First-principles data

* NiPd3S4 (P4_2/m, No. 84): r2SCAN stiffness coefficient c11 184 GPa, stiffness coefficient c12 95.3 GPa, stiffness coefficient c13 89.9 GPa, stiffness coefficient c33 212 GPa, stiffness coefficient c44 25.4 GPa, stiffness coefficient c66 47.7 GPa
* tetragonal Mo2N(001) grown on tetragonal AlInAs2(001) [zincblende (100)]: r2SCAN+rVV10 shortest nearest-neighbour distance across the interface 2.70 Å, interface dipole Δ -0.60 eV
* Al3NO3 (R-3m, No. 166), aluminum monovacancy, site 3a: 0 0 0: r2SCAN with HSE06 band edges (remark: further charges may be stable) spectral width of the emission at T = 300 K (e⁻ capture, initial q = -2) 0.79 eV
* Hf3O7 (C2/m, No. 12): r2SCAN+rVV10 (remark: the magnetic order is undecided) largest atom-resolved magnetic moment 0.56 μB, saturation magnetisation μ_0M_s 0.03 T
* (112)-oriented CaCu2F8 surface (I422, No. 97), terminated by F over 2 F: r2SCAN γ_surf 0.35 J m-2
* F5GaSi (Immm, No. 71): r2SCAN shifted to the HSE06 gap static refractive index n(0) 1.53, high-frequency relative permittivity 2.33, refractive index at 589 nm 1.55, long-wavelength birefringence 0.091, birefringence Δn at 589 nm 0.117, Abbe value 26
* Pd6SeTe (Amm2, No. 38): r2SCAN real relative permittivity (n² − k²) at 633 nm -2.9, ε″(633 nm) 16
* Ca6Bi2AsP (P21/c), Ca vacancy, site 4e at 0.36 0.2 0.05: r2SCAN+rVV10 with HSE06 band edges zero-phonon line (ZPL) for electron capture at q = -1 0.85 eV, Franck–Condon shift for electron capture at charge -1 0.36 eV, avg. phonon energy (e⁻ capture at q = -1) 18 meV, HR factor S, lower limit (e⁻ capture, charge state -1) 19.7, configuration-coordinate crossing-point barrier for electron capture by the -1 charge state 0.17 eV, PL peak position for radiative electron capture by the -1 charge state 0.49 eV
* Ca10Ge3Pt7 (P6_3/mcm, No. 193): r2SCAN interband imaginary permittivity ε″ at 3 eV 7.5, interband imaginary permittivity ε″ at 5 eV 5.5
* YTe (yttrium monotelluride) (P-6m2, No. 187): r2SCAN+rVV10 D(EF) 0.28 per eV per atom
* Ba2Ag2In (Immm): r2SCAN+SOC V/N 31.5 Å3/atom
* K3AgSe2 (R-3c): r2SCAN+rVV10 calculated minimum direct energy gap 2.56 eV
* LaMg2VN4 (Pmn21): r2SCAN shifted to the HSE06 gap static refractive index n(0) 2.43, high-frequency relative permittivity 5.91, refractive index at 589 nm 2.56, long-wavelength birefringence 0.086, birefringence Δn at 589 nm 0.105, Abbe value 14
* YMg2In3 (Pmmm): r2SCAN net magnetization 0.09 Bohr magnetons per atom
* Ti3Ni4P4 (Immm): r2SCAN product of resistivity and electron mean free path along the least favourable axis 20.8 ×10⁻¹⁶ Ω m²
* cubic CdF2(111)/trigonal La2O3(0001) heterojunction: r2SCAN+rVV10 with HSE06 band edges VBO (CdF2 − La2O3) -1.71 eV, CBO (CdF2 − La2O3) -1.76 eV
* Cd2GeP4Sn (I-4, No. 82), tin on the germanium site, under the most favorable growth conditions for the defect: r2SCAN with HSE06 band edges E_form (EF at midgap) 0.07 eV
* CaAuSi2 (P21/m): r2SCAN D(EF) 0.21 per eV per atom
* Ag3Ti on amorphous ZrO2: r2SCAN with HSE06 band edges (remark: a learned potential made the glass; doubtful) p-type Schottky barrier height 4.01 eV
* CuNa3O12Ta4 (P4_2/nmc, No. 137): r2SCAN compression modulus 168 GPa
* GaHgSbTe (R3m, No. 160), selenium incorporated on the tellurium sublattice, 12.5% Se-doped: HSE06 calculated maximum gap around the Fermi energy 0.223 eV, calculated energy of the lowest unoccupied state relative to the highest occupied state 0.223 eV
* Cu4Sc2Zn5 (Fmmm, No. 69): r2SCAN magnitude of the Cu quadrupole coupling constant 8.88 MHz, highest Cu NQR frequency 4.44 MHz
* Al4CuRu (P4/nbm, No. 125): v2-sregTM density of states within about 0.4 eV of the Fermi energy 0.423 states/eV per atom
* CuNiY2 (P2_1/m, No. 11): r2SCAN intensity reflection coefficient at 450 nm 53 %, intensity reflection coefficient at 550 nm 56 %, intensity reflection coefficient at 633 nm 57 %, intensity reflection coefficient at 650 nm 56 %
* CsKNaSb (P-3m1, No. 164): r2SCAN+rVV10 Vzz(Sb) -0.90 ×10²¹ V/m², EFG asymmetry parameter η at the Sb site 0.00, magnitude of the Sb quadrupole coupling constant 11.8 MHz, highest Sb NQR frequency 3.54 MHz
* CuRu2Ti3 (P4/mmm, No. 123), +2.4% [001] uniaxial strain: r2SCAN mean lateral strain ε_lat -0.662 %
* HLiNNa (Pnma, No. 62): r2SCAN shifted to the HSE06 gap static refractive index n(0) 1.86, high-frequency relative permittivity 3.44, refractive index at 589 nm 2.01, long-wavelength birefringence 0.235, birefringence Δn at 589 nm 0.357, direct absorption onset at α = 1 μm⁻¹ 2.25 eV
* Hf2NbZn6 (P6/mmm): r2SCAN absorption cross section per unit volume of a small sphere in water from 400 to 700 nm 16 μm²/μm³, absorption cross section per unit volume of a small sphere in water from 700 to 1350 nm 5.6 μm²/μm³
* AsFe2I (R3m, No. 160), at a pressure of 1.5 GPa: r2SCAN+rVV10 calculated bandgap 0.00 eV
* monoclinic hafnium oxide, copper interstitial neighboring magnesium incorporated on the hafnium sublattice: HSE06 (3-/-) level relative to the valence band maximum 5.33 eV, (3-/-) level's depth below the conduction band minimum 0.35 eV
* In3S (R-3m), (01-12) surface: r2SCAN+rVV10 γ_surf 0.47 J m-2
* MgSn5Te6 (C2/m, No. 12), tin monovacancy, 4h position, fractional coordinates 0, 0.17, 0.5, optimal growth conditions for forming this defect: r2SCAN+rVV10 with HSE06 band edges (remark: Its formation energy is below zero at every Fermi level, so either the crystal takes up this defect in bulk, or a competing phase that would limit it isn't listed) energy of formation for net charge 0 with the electron chemical potential at the VBM -0.63 eV, energy of formation for net charge -1 with the electron chemical potential at the VBM -0.63 eV, energy of formation for net charge -2 with the electron chemical potential at the VBM -0.63 eV